Simulation summary

At the GGA-PBE level, Lu2Ni3AlSi4 in Ibam shows a density of 7.35 g/cm³, an energy above competing phases of 22 meV/atom, a cohesive energy of 5.16 eV/atom and a states at Fermi level of 0.19 per eV per atom. At the r2SCAN+rVV10 level, tetragonal Mn₂BeCs₂S₄ in P4₂/nnm shows a density of 3.78 g/cm³ and a cohesive energy of 4.05 eV/atom. At the r2SCAN+rVV10 level, tetragonal LiRbCl₂ in I4/mcm shows a density of 2.77 g/cm³ and a cohesive energy of 3.43 eV/atom. When Cu2S (P43212) is measured, the density is 5.93 g/cm³ (tetragonal, quenched high-pressure form, specific gravity). When Cu2S (phase not stated) is measured, the cohesive energy is 3.55 eV per atom (heats of formation). At the r2SCAN+rVV10 level, tetragonal chalcocite (Cu₂S) shows a density of 6.14 g/cm³, an energy above competing phases of 26 meV/atom and a cohesive energy of 3.98 eV/atom. According to optB86b-vdW, tetragonal RuLaSi in P4/nmm has a density of 7.05 g/cm³, an energy above competing phases of -34 meV/atom and a states at Fermi level of 0.75 per eV per atom. At the r²SCAN level, cubic SnNb₁₂Ge₃ in Fm3̄ shows a density of 8.63 g/cm³, an energy above competing phases of 39 meV/atom, a cohesive energy of 6.06 eV/atom and a states at Fermi level of 1.35 per eV per atom. At the rev-vdW-DF2 level, hexagonal TaSeS in P6₃mc shows a density of 7.75 g/cm³, an energy above competing phases of 6 meV/atom and a states at Fermi level of 0.91 per eV per atom. Measurements on HfN (Fm-3m) find a density of 13840 kg/m³. At the GGA-PBEsol level, HfN in P63/mmc shows a density of 14.00 g/cm³, a mean distance to the nearest neighbour of 2.253 Å, a lattice constant a of 3.128 Å, a lattice constant c of 5.391 Å and a mean distance from the Hf site to its 6 nearest neighbours of 2.253 Å. According to r²SCAN, monoclinic TiHf₂ScN₅ in Cm has a density of 7.86 g/cm³, an energy above competing phases of 32 meV/atom and a cohesive energy of 6.93 eV/atom. At the r2SCAN+rVV10 level, RbSbB6O12 in R-3 shows a density of 2.88 g/cm³, an energy above competing phases of 31 meV/atom and a cohesive energy of 6.17 eV/atom. At the r2SCAN+rVV10 level, monoclinic OsSbP in P2₁/c shows a density of 10.62 g/cm³ and a cohesive energy of 5.24 eV/atom. At the GGA-PBEsol level, OsHgZn2 in I4/mmm shows a density of 14.50 g/cm³ and a states at Fermi level of 0.39 per eV per atom.